Calculated properties

Formula  Space group  Method  Result
RbGdMgTe3  Cmcm  r²SCAN+rVV10  maximum sphere-projected spin moment 7.03 Bohr magnetons; stabilization energy of the best altermagnetic state over the best competing magnetic state -1.0 meV per magnetic atom
triclinic RePb<sub>2</sub>F<sub>8</sub>  P-1  r²SCAN+rVV10  maximum sphere-projected spin moment 1.46 Bohr magnetons
monoclinic U<sub>2</sub>ScTl<sub>3</sub>Se<sub>6</sub>  C2/m  r²SCAN+rVV10  maximum sphere-projected spin moment 2.58 Bohr magnetons
tetragonal PdFeLaSi<sub>2</sub>  I-4m2  DFT-r2SCAN  maximum sphere-projected spin moment 2.71 Bohr magnetons
cubic GaRuMnMg  F-43m  DFT-r2SCAN  maximum sphere-projected spin moment 3.71 Bohr magnetons
triclinic OsKH<sub>2</sub>Cl<sub>8</sub>  P-1  r²SCAN+rVV10  maximum sphere-projected spin moment 1.60 Bohr magnetons